Computed values

| Formula | Symmetry | Case | Theory | DFT-PBEsol W_adh for the interface with Pt(111) [J m-2] | Wetting ratio with the platinum (111) surface calculated using the PBEsol functional | γ_int with Pt(111) (PBEsol) [J m-2] |
|---|---|---|---|---|---|---|
| orthorhombic SrPbO3 | Pnma | partner: Pt(111), face: (0 0 1) | DFT-PBEsol | 1.58 | 0.43 | 1.20 |